[r2SCAN+rVV10] In(TeO₃)Cl (P2₁/c, no. 14): compression modulus = 46 GPa
[HSE06 with r2SCAN's spin-orbit shift] WTeSe on SnSe2: computed energy gap of SnSe₂ = 1.45 eV, computed energy gap of WTeSe = 1.49 eV
[r2SCAN meta-GGA] Th6C3N2H (C2/m): reflectance trough wavelength = 400 nm, reflectance at the dip minimum = 29 %
[r2SCAN+rVV10] hexagonal close-packed Lu(10-10)/orthorhombic SrSnO₃(010) interface (remark: this method failed a lab check: work of separation): interface separation energy = 1.67 J m⁻²
[HSE06 hybrid DFT] VO₂F (P1, no. 1): computed minimum vertical gap between the valence and conduction bands = 3.00 eV, computed band gap with SOC = 2.96 eV
[r2SCAN+rVV10 shifted to the HSE06 gap] RbNa₃Ca₄Br₁₂ (Im-3, no. 204): direct absorption onset at α = 10 μm⁻¹ = 6.37 eV, optical absorption coefficient for vertical transitions at a wavelength of 589 nm = 0.00 per μm, limiting efficiency of a 0.5-micrometre-thick solar cell based on the direct absorption spectrum = 0.0 %
[HSE06 hybrid DFT] LiTbSe₂ (R-3m, no. 166) (remark: 4f levels left out): computed band-gap energy = 2.3 eV
[HSE06 hybrid DFT] BaIn₂O₄ (P2₁/c, no. 14), F_O, 4e site (0.09, 0.69, 0.45): (+/0) charge transition level above the VBM = 2.78 eV, (+/0) charge transition level below the CBM = 0.00 eV